[r²SCAN] YPd2Si2 in I4/mmm: unit-cell volume = 169.6 Å³, number of atoms in the cell = 10, volume per atom = 16.96 Å³
[r²SCAN] ThCoH2 in P63/mmc: unit cell volume (8 atoms) = 104.1 Å³